Task: estimate the r2SCAN result for Ce$_2$Ni$_3$OsSi$_4$ [P$\bar{4}$m2].
Answer: enthalpy of formation -0.82 eV atom⁻¹

Q: What does r2SCAN give for Ti$_4$Ru$_3$Al [Pmmm]?
A: The unscreened plasma frequency is 2.90 eV, the rms electron group velocity at E$_F$ is 3.45 ×10⁵ m/s, the ρλ is 22.0 ×10⁻¹⁶ Ω m², the minimum plasma frequency is 2.35 eV, the largest principal value of ω$_p$ is 3.24 eV and the ρ × λ (best axis) is 18.1 ×10⁻¹⁶ Ω m².

Q: What does r2SCAN give for Cs3Ba2NpO6 [C2/m]?
A: The Np atomic magnetic moment μ(Np) is 1.84 μB.

Q: What does r2SCAN give for Y$_3$AlC [Pm$\bar{3}$m]?
A: The reflectivity for light of wavelength 450 nm is 57 %, the reflectivity for light of wavelength 550 nm is 46 %, the reflectivity for light of wavelength 633 nm is 43 % and the reflectivity for light of wavelength 650 nm is 43 %.

Q: What does r2SCAN give for Cs$_2$TlInF$_6$ [Fm$\bar{3}$m]?
A: The energy above the hull (EAH) is 0.0 meV atom⁻¹, the E$_{coh}$ is 3.88 eV atom⁻¹, the D$_{calc}$ is 5.49 g/cm^3 and the heat of formation with spin-orbit effects included is -2.752 eV atom⁻¹.

Task: estimate the r²SCAN+U result for KTl$_2$Cu$_2$F$_7$ [I4/mmm].
Answer: energy above the hull (EAH) 15 meV atom⁻¹, D$_{calc}$ 6.40 g/cm^3 and heat of formation with spin-orbit effects included -2.088 eV atom⁻¹

Task: estimate the r2SCAN result for BaCo$_2$F$_6$ [P$\bar{3}$1m] (+2.4% uniaxial deformation along [11$\bar{2}$0]) (remark: without LO-TO splitting).
Answer: highest Γ-point phonon frequency 448 cm-1

Q: What does r2SCAN give for LiSrP [P$\bar{6}$m2]?
A: The lattice constant a is 4.282 Å, the c-axis lattice parameter is 4.250 Å, the D$_{calc}$ is 3.088 g/cm^3 and the average nearest-neighbor distance is 2.735 Å.